[MACE-MPA-0 (machine-learned potential)] Mg5O2Te3 (I-4m2, no. 119): cell volume = 457.8 Å³, number of atoms in the cell = 20
[HSE06 hybrid DFT] rock-salt cadmium sulfide (Fm-3m, no. 225): cell volume = 162.2 Å³, number of formula units Z = 4, volume per atom = 20.27 Å³
[OFR2] Al3BN3Sb (P3m1, no. 156): cell volume (Z = 1) = 103.0 Å³
[rev-vdW-DF2] O2SnZn (P4mm, no. 99): cell volume (Z = 1) = 69.05 Å³, volume per atom = 17.26 Å³
[r2SCAN meta-GGA] ZrSn2O6 (P42/mnm): cell volume = 223.2 Å³, number of formula units Z = 2
[GGA-PBEsol] Cu3Ga2Mg (P6_3/mmc, no. 194): cell volume = 167.7 Å³, number of formula units Z = 2
[r2SCAN meta-GGA] Cu2RhSc (I4/mmm, no. 139): cell volume = 111.4 Å³, number of formula units Z = 2
[GGA-PBEsol] Se2TlV2 (I4/mmm, no. 139): cell volume (Z = 2) = 200.1 Å³, volume per atom = 20.01 Å³